- monoclinic La2Fe17C2 (C2/m, monoclinic): r2SCAN calculated band gap 0.00 eV
- tetragonal Ca4Bi2O (I4/mmm, tetragonal): G0W0 with spin-orbit coupling calculated band gap 1.49 eV